{"formula": "C7H3Br2NO", "sg": "P-1", "xc": "HSE06 hybrid DFT", "calculated minimum direct band gap [eV]": 4.34, "bandgap calculated with spin–orbit coupling (SOC) [eV]": 4.28}
{"formula": "LaZnPO", "sg": "P4/nmm", "xc": "HSE06 hybrid DFT", "calculated minimum direct band gap [eV]": 1.48, "calculated density [g/cm^3]": 5.74, "E_compound − E_competing phases [meV atom⁻¹]": -102, "experiment": "band gap 1.5 eV (approximate)"}